First-principles data

We ran at 0 K, r²SCAN on wurtzite silicon carbide and found that its maximum r_ij^S is 0.53 pm/V, its maximum clamped EO figure of merit n³r/ε_r (ε_r in the field direction) is 0.89 pm/V and its maximum clamped electro-optic figure of merit n³r is 9.5 pm/V.